First-principles data

AuLiO$_2$Te$_2$Y$_2$ (space group P$\bar{4}$m2); OFR2; unit-cell volume (8 atoms): 153.8 Å³
Ba$_3$MgO$_8$Si$_2$ (space group P$\bar{3}$m1); r²SCAN; unit-cell volume (Z = 1): 198.8 Å³
BrF$_3$PdTl$_2$ (space group Amm2); r2SCAN+SOC; unit-cell volume: 308.4 Å³; number of atoms in the cell: 14
3R-copper gallium oxide; r²SCAN; unit-cell volume (hexagonal axes): 130.7 Å³; number of formula units Z: 3
Rb3Ac2Ta3O12 (space group R3); r²SCAN; unit-cell volume (hexagonal axes): 918.6 Å³; number of formula units Z: 3
yttrium oxyselenide (space group P$\bar{3}$m1); r²SCAN; unit-cell volume: 86.55 Å³; number of atoms in the cell: 5
Fe$_3$Ta (space group R$\bar{3}$m); r²SCAN; unit-cell volume (hexagonal axes, 24 atoms): 313.0 Å³; volume per atom: 13.04 Å³
L21 GeRu$_2$V; r²SCAN; unit-cell volume: 215.4 Å³; number of atoms in the cell: 16
BaK$_4$O$_3$ (space group Cm); r²SCAN; unit-cell volume: 376.2 Å³; number of atoms in the cell: 16
CuPdSr$_6$ (space group R$\bar{3}$); r²SCAN; unit-cell volume (hexagonal axes): 1061 Å³; number of atoms in the cell: 24; volume per atom: 44.21 Å³
BaGePRu$_2$ (space group I4mm); r2SCAN-L; unit-cell volume: 206.8 Å³; number of formula units Z: 2
TiW$_2$ (space group Fd$\bar{3}$m); GGA-PBEsol; unit-cell volume (24 atoms): 404.9 Å³